DFT results

W2CoIr (Pmma, #51), 2/2 SL by r2SCAN → mean distance from Co to its 12 nearest neighbours 2.675 Å